First-principles data

Compound; Space group; System; Method; Result
CdPdScBa; #160; -; MACE-MPA-0 (machine-learned potential); lowest Γ-point phonon frequency excluding acoustic modes (imaginary reported as negative) 60.00 cm-1
ZrRu2N; #65; -; r²SCAN; lowest Γ-point phonon frequency excluding acoustic modes (imaginary reported as negative) 130.9 cm-1
V2LuLaO8; #119; biaxially strained by +1% in the (001) plane, cell otherwise fixed; PBEsol; "lowest Γ-point phonon frequency excluding acoustic modes (imaginary reported as negative) 92.05 cm-1; orientationally averaged electronic relative permittivity εr,∞ 4.329; static refractive index n(0) averaged over directions 2.081; birefringence Δn (ne − no) 0.218"
Sr2ScSbO6; R-3; -; HSE06; lowest Γ-point phonon frequency excluding acoustic modes (imaginary reported as negative) 16.12 cm-1
monoclinic silicon arsenide; #12; pressurized to 1.5 GPa; r²SCAN+D3(BJ); lowest Γ-point phonon frequency excluding acoustic modes (imaginary reported as negative) 71.23 cm-1
MgCd2ZnO4; R3m; -; r²SCAN; lowest Γ-point phonon frequency excluding acoustic modes (imaginary reported as negative) 28.61 cm-1
Hg3Mg3S4Te2; #156; -; MACE-MPA-0 (machine-learned potential); lowest Γ-point phonon frequency excluding acoustic modes (imaginary reported as negative) 17.10 cm-1
Cs2Li4AsSb; Pmm2; -; PBEsol; lowest Γ-point phonon frequency excluding acoustic modes (imaginary reported as negative) 31.06 cm-1